Calculated properties

Compound & Symmetry & Method & Result & experimental value \\
\hline
ordered Ba$_{0.5}$Ca$_{0.5}$Se & No. 166 & r2SCAN+rVV10 & energy above hull (E$_{hull}$) 40 meV atom⁻¹; E$_{coh}$ 4.79 eV atom⁻¹; density 4.54 g/cm3 & - \\
MgNaTeI & No. 156 & r2SCAN+rVV10 & energy above hull (E$_{hull}$) 52 meV atom⁻¹; E$_{coh}$ 2.92 eV atom⁻¹; density 3.78 g/cm3; SOC-corrected formation energy -1.186 eV atom⁻¹ & - \\
Rb$_{3}$PuO$_{4}$(OH)$_{2}$·3H$_{2}$O & No. 15 & r2SCAN+U & energy above hull (E$_{hull}$) 0.0 meV atom⁻¹; density 4.17 g/cm3 & - \\
ReClF3 & P-1 & r2SCAN+rVV10 & energy above hull (E$_{hull}$) 1 meV atom⁻¹; E$_{coh}$ 4.33 eV atom⁻¹; density 5.46 g/cm3; SOC-corrected formation energy -1.919 eV atom⁻¹ & - \\
GdSbO$_{2}$Br$_{2}$ & No. 99 & r2SCAN+rVV10 & energy above hull (E$_{hull}$) 24 meV atom⁻¹; E$_{coh}$ 4.79 eV atom⁻¹; density 6.65 g/cm3; SOC-corrected formation energy -2.157 eV atom⁻¹ & - \\
Cu2C5NH4SCl & Pc & r²SCAN & energy above hull (E$_{hull}$) 238 meV atom⁻¹; E$_{coh}$ 4.68 eV atom⁻¹; density 2.61 g/cm3 & - \\
monoclinic strontium metaniobate & - & r²SCAN & energy above hull (E$_{hull}$) 0.0 meV atom⁻¹; E$_{coh}$ 6.65 eV atom⁻¹; density 5.14 g/cm3 & density = 5.11 g/cm³ (monoclinic, 298 K) \\
Co$_{3}$NiLa$_{4}$O$_{12}$ & No. 2 & r2SCAN+U & energy above hull (E$_{hull}$) 2 meV atom⁻¹; density 7.10 g/cm3 & - \\
Te$_{2}$SO$_{7}$ & No. 31 & r2SCAN+rVV10 & energy above hull (E$_{hull}$) 16 meV atom⁻¹; E$_{coh}$ 4.05 eV atom⁻¹; density 4.85 g/cm3; SOC-corrected formation energy -1.238 eV atom⁻¹ & density = 4.61 g/cm³ (calculated from X-ray cell) \\
cubic rubidium lead trichloride & - & r2SCAN+rVV10 & energy above hull (E$_{hull}$) 91 meV atom⁻¹; E$_{coh}$ 3.30 eV atom⁻¹; density 3.75 g/cm3; SOC-corrected formation energy -1.667 eV atom⁻¹ & - \\
CuNi$_{2}$P$_{2}$O$_{8}$ & No. 2 & r2SCAN+U & energy above hull (E$_{hull}$) 14 meV atom⁻¹; density 4.33 g/cm3 & - \\
Ta$_{4}$ZnTe$_{4}$Se$_{4}$ & No. 216 & r2SCAN+rVV10 & energy above hull (E$_{hull}$) 0.0 meV atom⁻¹; E$_{coh}$ 5.00 eV atom⁻¹; density 8.35 g/cm3; SOC-corrected formation energy -0.694 eV atom⁻¹ & - \\